compound	symmetry	method	remark	net moment per formula unit [μB]
NiGaSi2O6	R3	DFT (r2SCAN)	another spin order may be lower	1.08